{"formula": "ReMnGe2", "sg": "P21/m", "xc": "r2SCAN", "density [g/cm³]": 10.24, "energy relative to competing phases [meV/atom]": 59, "atomization energy per atom [eV/atom]": 4.65, "DOS at EF [per eV per atom]": 0.39}
{"formula": "amorphous SiO2-B2O3-ZrO2 (molar ratio 81.9:6.4:11.7)", "xc": "r²SCAN+rVV10", "remark": "a learned potential made the glass", "density [g/cm³]": 2.52}
{"formula": "KCu3Se2", "sg": "No. 164", "xc": "r2SCAN", "density [g/cm³]": 4.23, "energy relative to competing phases [meV/atom]": 36, "atomization energy per atom [eV/atom]": 3.44}
{"formula": "MgS2", "sg": "No. 205", "xc": "r2SCAN", "density [g/cm³]": 2.58, "energy relative to competing phases [meV/atom]": 5, "atomization energy per atom [eV/atom]": 3.65}
{"formula": "NbIr3Ga2", "sg": "No. 12", "xc": "PBEsol", "density [g/cm³]": 15.13, "energy relative to competing phases [meV/atom]": 138, "DOS at EF [per eV per atom]": 0.34}
{"formula": "W6TeS3", "sg": "No. 38", "xc": "r²SCAN+rVV10", "density [g/cm³]": 12.47, "average nearest-neighbor distance ⟨dNN⟩ [angstrom]": 2.540, "unit-cell edge length a [angstrom]": 4.227, "lattice parameter b [angstrom]": 4.216, "c-axis lattice parameter [angstrom]": 19.82, "mean distance d_avg of the 8 nearest atoms from the Te site [angstrom]": 2.979}
{"formula": "CsLa3Ir3Si10", "sg": "No. 63", "xc": "r2SCAN", "density [g/cm³]": 6.81, "energy relative to competing phases [meV/atom]": 49, "atomization energy per atom [eV/atom]": 5.50, "DOS at EF [per eV per atom]": 0.31}
{"formula": "Nb2InB", "sg": "No. 194", "xc": "r2SCAN", "density [g/cm³]": 7.83, "energy relative to competing phases [meV/atom]": 19, "atomization energy per atom [eV/atom]": 5.84, "DOS at EF [per eV per atom]": 0.25}